DFT results

1. SrYCuS$_{3}$ (P2$_{1}$/m): r²SCAN computed band gap 0.98 eV
2. CrW2Se2S4 (R3m): r2SCAN+rVV10 formation enthalpy -0.78 eV per atom
3. As$_{3}$P (P$\bar{1}$): rVV10 (remark: doubtful: the gap is so narrow that the bands may be crossed or inverted) computed band gap 0.03 eV
4. SrMnO2Cl (Cmcm): r2SCAN+U formation enthalpy -2.55 eV per atom